First-principles data

At the r2SCAN meta-GGA level, hexagonal Ni$_{3}$Sn shows a plasma energy of 4.1 eV, a root mean square Fermi speed of 0.39 ×10⁶ m/s, a coupling weighted logarithmic mean phonon energy of 18 meV, a coupling weighted root mean square phonon energy of 20 meV, a lambda times mean square phonon energy of 64 meV² and a phonon energy below which half of lambda lies of 19 meV.